With r²SCAN+U, we obtain for SnNbMoO6 (P4_2nm) a B/G of 2.43, a longitudinal speed of sound of 7.34 km s⁻¹, a transverse elastic wave velocity v_t of 3.78 km s⁻¹, an average sound velocity of 4.24 km s⁻¹, a characteristic Debye temperature Θ of 550 K and a κ_L,min of 1.6 W/m·K.

Calculations on Rb4TlCl5 (I4/m) with r²SCAN+rVV10 yield a B/G of 2.37, a longitudinal speed of sound of 2.97 km s⁻¹, a transverse elastic wave velocity v_t of 1.54 km s⁻¹, an average sound velocity of 1.73 km s⁻¹, a characteristic Debye temperature Θ of 158 K and a κ_L,min of 0.32 W/m·K.

With r2SCAN meta-GGA, we obtain for RbNa2AuO2 (Pnnm) a B/G of 1.82, a longitudinal speed of sound of 3.37 km s⁻¹, a transverse elastic wave velocity v_t of 1.90 km s⁻¹, an average sound velocity of 2.11 km s⁻¹, a characteristic Debye temperature Θ of 237 K and a κ_L,min of 0.56 W/m·K.

Calculations on SrNi2V2O8 (R-3) with r²SCAN+U yield a B/G of 1.89, a longitudinal speed of sound of 5.59 km s⁻¹, a transverse elastic wave velocity v_t of 3.12 km s⁻¹, an average sound velocity of 3.47 km s⁻¹, a characteristic Debye temperature Θ of 452 K and a κ_L,min of 1.3 W/m·K.